* monoclinic ZrCu2Te3 (C2/m, #12), Mg_Cu defect, Wyckoff site 4i, x = 0.05, y = 0, z = 0.15: HSE E(+1/0) - E_VBM 0.24 eV, donor ionization energy (+1/0) 0.06 eV
* monoclinic LuBS3 (C2/m, #12): GGA-PBEsol (remark: doubtful: two programs disagree under PBEsol) effective mass of electrons 0.99 m_0
* LiNbO3-type ZnSnO3 (R3c): SCAN (remark: doubtful: it includes the strain energy of another functional's geometry) enthalpy of formation -1.79 eV/atom
* TaGa3 (Imm2): r²SCAN absorptive part ε2 of the interband dielectric function averaged from 800 to 2500 nm 18
* Ca2NiIr3 (R-3m): r²SCAN DOS at the Fermi level 0.56 per eV per atom
* antiperovskite BiMg3N: HSE06 with spin–orbit coupling intrinsic thermopower at 600 K -66 μV K⁻¹, intrinsic thermopower at 900 K -84 μV K⁻¹
* cubic InAgNi (F-43m, #216): HSE minimum optical phonon frequency ω_min at the Γ point (imaginary modes negative) 124.5 cm⁻¹
* tetragonal AlRh4Mg2Si (P4/mmm, #123): r²SCAN imaginary part of the dielectric constant due to interband transitions at 0.5 eV 19, imaginary part of the dielectric constant due to interband transitions at 0.75 eV 18, imaginary part of the dielectric constant due to interband transitions at 1 eV 22, imaginary part of the dielectric constant due to interband transitions at 1.25 eV 24, imaginary part of the dielectric constant due to interband transitions at 1.5 eV 24, imaginary part of the dielectric constant due to interband transitions at 2 eV 18